Formula; Symmetry; Functional; Remark; Result
GaAl3As3Sb; R3m; LDA; -; "mh* (harmonic average over directions) 0.170 m₀; highest phonon frequency at q = 0 for the cell used in the calculation 378.0 1/cm"
NaCrTe2; P-3m1; PBEsol; doubtful: the gap is so narrow that the bands may be inverted; mh* (harmonic average over directions) 0.302 m₀
BeHg3Te3S; R3m; r2SCAN+SOC; -; "mh* (harmonic average over directions) 0.162 m₀; ΔE_mix vs. P-43m BeHg3Te4 and P-43m BeHg3S4 22.67 meV atom⁻¹"
Li2PbGeTe4; I-42m; PBEsol; doubtful: the gap is so narrow that the bands may be inverted; mh* (harmonic average over directions) 0.361 m₀